Computed values

| Crystal | Symmetry | Theory | Result |
|---|---|---|---|
| B1 C3 La2 Sc1 | No. 123 | r2SCAN | cell volume V 115.3 Å³; number of formula units Z 1 |
| beta-HgS | F-43m | r²SCAN+rVV10 | cell volume V 206.4 Å³; number of atoms in the cell 8 |
| cubic strontium titanium oxide | No. 221 | PBE | cell volume V (5 atoms) 61.08 Å³ |
| CaCuAl | P4/nmm | r2SCAN | cell volume V 124.0 Å³; number of atoms in the cell 6 |
| Cl1 H1 O1 Ra1 | No. 62 | r2SCAN | cell volume V (Z = 4) 313.3 Å³; volume per atom 19.58 Å³ |
| Co2 Fe2 Mn1 | No. 42 | PBEsol | cell volume V (Z = 4) 217.0 Å³ |
| Cu4 Pd1 Zn3 | No. 229 | PET-OMat-S (machine-learned potential) | cell volume V 210.8 Å³; number of atoms in the cell 16; volume per atom 13.18 Å³ |
| P2-type sodium cobalt oxide | - | PET-OMat-S (machine-learned potential) | cell volume V (8 atoms) 77.15 Å³; volume per atom 9.644 Å³ |
| Be2Mg2STe3 | P-4m2 | SCAN | cell volume V 201.1 Å³; number of formula units Z 1; volume per atom 25.14 Å³ |
| Ba7CaCd2 | P1 | HISS | cell volume V 532.9 Å³; number of formula units Z 1 |
| wolframite indium orthotantalate | No. 13 | PBEsol | cell volume V 145.3 Å³; number of atoms in the cell 12 |
| cubic perovskite strontium hafnium oxide | - | SevenNet-0+D3(BJ) (machine-learned potential) | cell volume V 69.94 Å³; number of atoms in the cell 5 |
| O5 Sb1 Si1 Tl1 | No. 148 | r²SCAN+rVV10 | cell volume V (hexagonal axes, Z = 12) 1549 Å³; volume per atom 16.14 Å³ |
| chalcopyrite CdSnAs2 | I-42d | PBEsol | cell volume V (16 atoms) 448.3 Å³; volume per atom 28.02 Å³ |
| Cd2B5O9At·H2O | No. 1 | r2SCAN | cell volume V 219.2 Å³; number of formula units Z 1; volume per atom 10.96 Å³ |
| Sc2ZrCu3 | P4/mmm | PBEsol | cell volume V (Z = 1) 99.55 Å³ |
| Al1 As2 B1 | No. 51 | rev-vdW-DF2 | cell volume V (8 atoms) 172.6 Å³ |
| V4InC2Sb | P-6m2 | SevenNet-0 (machine-learned potential) | cell volume V 108.0 Å³; number of atoms in the cell 8 |
| EuGe2-type barium silicide | - | PBEsol | cell volume V 73.32 Å³; number of atoms in the cell 3 |
| Sc4AgCu2Zn | R-3m | r²SCAN+SOC | cell volume V (hexagonal axes) 434.4 Å³; number of formula units Z 3; volume per atom 18.10 Å³ |
| S1 Sb2 Se2 | No. 12 | rVV10 | cell volume V 270.8 Å³; number of atoms in the cell 10 |
| Rb4 S5 Se1 | No. 26 | r²SCAN+rVV10 | cell volume V 597.0 Å³; number of atoms in the cell 20; volume per atom 29.85 Å³ |
| Cs1 F6 Hg1 Li1 | No. 149 | PBEsol+D3(BJ) | cell volume V (Z = 1) 160.9 Å³ |
| zinc-blende mercury(II) selenide | No. 216 | PET-OMAD-S (machine-learned potential) | cell volume V 230.7 Å³; number of formula units Z 4 |
| Heusler LiAg2In | No. 225 | PET-MAD-S 1.6 (machine-learned potential) | cell volume V (16 atoms) 285.6 Å³ |
| simple cubic elemental bismuth | - | PET-OMat-S (machine-learned potential) | cell volume V (1 atom) 35.29 Å³ |
| MgTe (magnesium telluride) | No. 225 | PBEsol | cell volume V 206.0 Å³; number of atoms in the cell 8 |
| UBC | Cmcm | PBEsol | cell volume V (12 atoms) 138.2 Å³ |
| Cl3 Li1 Zn1 | No. 36 | rev-vdW-DF2 | cell volume V (20 atoms) 432.4 Å³ |
| Ag1 Al1 Be1 Te4 Zn1 | No. 7 | r²SCAN+rVV10 | cell volume V (16 atoms) 441.3 Å³; volume per atom 27.58 Å³ |
| Ba3 Cr3 N8 | No. 156 | r2SCAN | cell volume V (14 atoms) 208.3 Å³ |
| Ga1 In1 Mg1 Se2 Te2 | No. 5 | LDA | cell volume V 397.0 Å³; number of formula units Z 2; volume per atom 28.36 Å³ |